Computed values

- orthorhombic Al2Pd8Sb [#44]: r2SCAN meta-GGA unscreened plasma energy of free electrons 4.76 eV, least unscreened plasma energy over polarisations 4.52 eV, plasmonic quality −ε1/ε2 at 633 nm 0.20, sunlight absorbed by an opaque piece 37 %, daylight through a 10 nm film 27 %, width of hyperbolic range 0.00 eV
- orthorhombic GaNaCs2P2 [#72]: r2SCAN+rVV10 electron mass (along c) 0.48 m_e, electron mass (along a) 0.48 m_e, electron mass (along b) 1.8 m_e
- monoclinic UCd2Na3O6 [#12]: r2SCAN+U mean electron effective mass 0.63 electron masses
- orthorhombic IrCo3 [#62]: r2SCAN meta-GGA states at the Fermi level per eV per atom of its element (Co 3d) 0.72, states at the Fermi level per eV per atom of its element (Ir 5d) 0.56